Computed values

r2SCAN+rVV10 run on hexagonal LuZnHfN3 [No. 186] finished: volume of the conventional unit cell = 148.4 Å³, number of formula units Z = 2
r²SCAN run on rhombohedral LuLaN2 [No. 166] finished: volume of the conventional unit cell (hexagonal axes, 12 atoms) = 189.8 Å³
optB86b-vdW run on monoclinic Ag7PbP3S12 [No. 14] finished: unit cell volume (Z = 4) = 1961 Å³
GGA-PBEsol run on rhombohedral NbGaO2 [No. 166] finished: cell volume V (hexagonal axes, 12 atoms) = 149.1 Å³
rVV10 run on WReS4 [Pmmn] finished: volume of the unit cell (Z = 2) = 221.2 Å³
GGA-PBEsol run on cubic Tm3Pd8Sb4 [No. 225] finished: cell volume V = 2194 Å³, number of formula units Z = 8, volume per atom = 18.28 Å³
r2SCAN+D4 run on orthorhombic SrIn2O4 [No. 62] finished: unit cell volume = 369.3 Å³, number of atoms in the cell = 28, volume per atom = 13.19 Å³
GGA-PBEsol run on trigonal CaSbAsO6 [No. 149] finished: conventional cell volume (9 atoms) = 112.4 Å³, volume per atom = 12.48 Å³
r²SCAN run on tetragonal Zn4SSeTe2 [No. 115] finished: conventional cell volume = 197.4 Å³, number of atoms in the cell = 8
HSEsol run on Ba2AgMg4Al3 [P-4m2] finished: unit cell volume = 269.4 Å³, number of formula units Z = 1, volume per atom = 26.94 Å³
GGA-PBEsol run on monoclinic Ga4Al2Sb2PN3 [No. 6] finished: unit cell volume (12 atoms) = 218.3 Å³
r²SCAN run on HgSb2O6 [P-31m] finished: cell volume V = 119.6 Å³, number of formula units Z = 1
PET-OMAD-S (machine-learned potential) run on tetragonal TaZrInAl [No. 99] finished: unit cell volume (Z = 1) = 74.70 Å³
rSCAN run on HfZn2 [P6/mmm] finished: cell volume V = 49.38 Å³, number of formula units Z = 1
GGA-PBEsol run on tetragonal Ta3NbSi4C8 [No. 119] finished: unit cell volume = 391.7 Å³, number of atoms in the cell = 32
GGA-PBEsol run on HfTa2WC4 [P2/m] finished: volume of the conventional unit cell = 176.1 Å³, number of atoms in the cell = 16, volume per atom = 11.01 Å³